DFT results

According to r2SCAN, a (110) slab of cubic UFe4P12 [Im-3, #204] (terminated by half a layer of P over Fe2P2, from the bulk band edges) has a surface ionization potential of 5.01 eV.
According to r2SCAN, a (100) slab of orthorhombic LuAgSe2 [Pnma, #62] has a surface ionization potential of 6.11 eV.
At the r2SCAN level, a (201) slab of orthorhombic strontium peroxide [Immm, #71] shows a surface ionization potential of 3.97 eV.
At the r2SCAN level, the (210) surface of Ca2NF [Fd-3m] (ending in Ca over Ca2N2F2, from the bulk band edges) shows a surface ionization potential of 2.91 eV.
According to HSE06, a (001) slab of orthorhombic Ag2SnSiTe4 [Fmm2, #42] (terminated by half a layer of Ag over 2 Te, from the bulk band edges) has a surface ionization potential of 4.98 eV.
At the PBEsol level, a (11-20) slab of rhombohedral CuGePS [R3m, #160] (9.3 Å film) shows a surface ionization potential of 5.03 eV.
According to r2SCAN, the (10-1) surface of Ba2BiV2O7(PO4) [P21/c] has a surface ionization potential of 5.67 eV.
According to HSE06, a (01-11) slab of trigonal Mg2ZnSb2 [P3m1, #156] (terminated by Sb over Zn, from the bulk band edges) has a surface ionization potential of 5.30 eV.
At the HSE06 level, a (11-20) slab of LiNbO3-type zinc metastannate (terminated by O over O and O, from the bulk band edges) shows a surface ionization potential of 8.66 eV.
At the r2SCAN level, a (100) slab of cubic Mg6HfS8 [Fm-3m, #225] (terminated by Mg2HfS4 over Mg4S4, from the bulk band edges) shows a surface ionization potential of 5.84 eV.
At the r2SCAN+U level, a (121) slab of orthorhombic CoFeO3 [Pnma, #62] shows a surface ionization potential of 6.83 eV.
At the HSE06 level, a (001) slab of orthorhombic yttrium sesquiselenide [Fddd, #70] (terminated by YSe2 over Y2Se2, from the bulk band edges) shows a surface ionization potential of 5.56 eV.
At the HSE06 level, a (20-1) slab of monoclinic Ag2Al2SeS3 [C2, #5] (terminated by S over Al, from the bulk band edges) shows a surface ionization potential of 6.84 eV.
According to HSE06, the (100) surface of RuSbS [P21/c] (ending in S over Ru, from the bulk band edges) has a surface ionization potential of 5.36 eV.
At the r2SCAN level, a (001) slab of tetragonal BaSrScO3Cl [P-421m, #113] shows a surface ionization potential of 5.96 eV.
At the r2SCAN+rVV10 level, a (100) slab of monoclinic C4H4BrCsN2O3 [P21/c, #14] (terminated by Br over CsO, from the bulk band edges) shows a surface ionization potential of 6.10 eV.
At the r2SCAN level, a (001) slab of tetragonal Mg2RuO4 [P4122, #91] shows a surface ionization potential of 4.06 eV.
At the r2SCAN level, the (010) surface of LuBiO4 [C2/c] (ending in 2 O over Lu, from the bulk band edges) shows a surface ionization potential of 7.79 eV.
According to PBEsol, a (001) slab of orthorhombic ordered Sn0.5Ge0.5 [Pmma, #51] (6.2 Å film, hydrogen-capped) has a surface ionization potential of 4.90 eV.
According to r2SCAN+rVV10, a (101) slab of tetragonal MgCd2As2 [P42/nmc, #137] has a surface ionization potential of 4.40 eV.
According to r2SCAN, a (001) slab of orthorhombic CaLu2O4 [Pnma, #62] has a surface ionization potential of 5.60 eV.
At the r2SCAN level, the (100) surface of Na4UO5 [I4/m] (ending in Na over O and Na, from the bulk band edges) shows a surface ionization potential of 4.41 eV.
According to r2SCAN+rVV10, a (010) slab of orthorhombic ordered MgSe0.75S0.25 [Pmn21, #31] (terminated by Mg2Se2 over Mg2SeS, from the bulk band edges) has a surface ionization potential of 6.66 eV.
According to r2SCAN+rVV10, the (10-11) surface of Cs3Nb2Cl9 [P63/mmc] (ending in Cl over Cs, from the bulk band edges) has a surface ionization potential of 4.26 eV.